First-principles data

crystal	symmetry	method	resistivity–mean free path product along the worst axis [×10⁻¹⁶ Ω m²]
HfZnAl	Imma	r2SCAN	21.7
Ag$_4$Zn$_7$Ga	P$\bar{3}$m1	r2SCAN	11.8